Task: estimate the derived from diffusion Monte Carlo on cohesion (with LDA's fixed nodes) and from the RPA on formation and cohesion (on r2SCAN's orbitals) result for C3H6ON2 (I41/a).
Answer: cohesive-energy deficit in the random-phase approximation (RPA) 0.26 eV per atom

Task: estimate the r2SCAN+D3(BJ)-ATM result for Al3CuP2Se2 (P-4m2).
Answer: lowest zone-center optical phonon frequency (negative if imaginary) 64.04 1/cm

Task: estimate the r2SCAN+rVV10 result for sodium thallium lanthanum iodide (Na2TlLaI6) (R3).
Answer: formation energy relative to the convex hull 58 meV per atom, cohesive energy (E_coh) 3.15 eV per atom, volumetric mass density 4.58 g/cc and formation energy per atom including spin-orbit coupling -1.364 eV per atom

Q: What does r2SCAN+rVV10 shifted to the HSE06 gap give for C12H26Br2CaN6O8 (P-1)?
A: The long-wavelength refractive index is 1.64, the ε∞ is 2.69, the index of refraction at 589 nm is 1.66, the Δn (long-wavelength limit) is 0.140, the Δn at 589 nm is 0.151 and the V-number is 43.

Task: estimate the r2SCAN+rVV10 result for Ga2Na2SeTe3 (C2).
Answer: Ga 4s PDOS per atom integrated over occupied states 1.1, occupied Ga 4s band centre relative to the VBM -6.85 eV, Ga 4p PDOS per atom integrated over occupied states 1.9, Te 5s PDOS per atom integrated over occupied states 1.7, occupied Te 5s band centre relative to the VBM -10.50 eV and Te 5p PDOS per atom integrated over occupied states 4.5

Task: estimate the r2SCAN+rVV10 result for CTe2Y4 (C2/m).
Answer: stiffness matrix element C46 4.0 GPa

Q: What does r2SCAN + spin-orbit coupling give for mobile electrons in indium aluminum sulfide (InAlS2) (C2/c) (remark: The undoped crystal's own electrons and holes change the coefficient by 10 μV/K or more up to 10¹⁸ per cm³ at 900 K, and the second set's often at heavier doping and lower temperature too. Those values hang on the gap, and on giving electrons and holes the same relaxation time. r2SCAN usually makes a gap too narrow. HSE06 gives these bands a gap of 0.92 eV)?
A: The thermopower S with 1e+18 carriers/cm³ at 300 K is -330 μV/K, the thermopower S with 1e+19 carriers/cm³ at 300 K is -150 μV/K and the thermopower S with 1e+20 carriers/cm³ at 300 K is -45 μV/K.

Q: What does r2SCAN+rVV10 give for ML PtS2 supported on Cd(10-10)?
A: The vacuum-level shift ΔE_vac upon sheet adsorption is 0.819 eV.

Task: estimate the HSE06 hybrid DFT result for lanthanum yttrium bismuth antimonide (La3YBiSb3) (Amm2) (remark: doubtful: it includes the strain energy of another functional's geometry).
Answer: E_f -1.43 eV per atom

Q: What does GW (G0W0 from PBE) give for 2H-germanium carbide?
A: The theoretical minimum direct band gap is 3.930 eV.

Q: What does MS1 give for lithium silver selenide (LiAgSe) (Pmn2_1)?
A: The volume per atom is 19.9 Å³ per atom.

Q: What does RPBE give for kieserite-type FeSO4·H2O?
A: The theoretical Eg^dir is 0.66 eV.